{"compound": "cubic CrYF6", "space_group": "Fm-3m", "system": "on the lattice of YTiF6", "method": "PBEsol", "frequency of the lowest Γ-point optical mode (negative values denote imaginary frequencies) [1/cm]": 74.32}
{"compound": "monoclinic InAuPd4", "space_group": "C2/m", "method": "HSE06", "frequency of the lowest Γ-point optical mode (negative values denote imaginary frequencies) [1/cm]": 94.93}